crystal & space group & method & magnetic moment [μB per formula unit] \\
\hline
cubic W-Mn-Al compound WMn$_{2}$Al & Fm-3m & r²SCAN & 3.70 \\